DFT results

Task: estimate the PBE0@PBE result for a sheet of Sb2Se3.
Answer: calculated band-gap energy 1.60 eV

Q: What does r2SCAN give for Cd3Se in P4/mmm?
A: The formation energy from the elements is -0.08 eV/atom.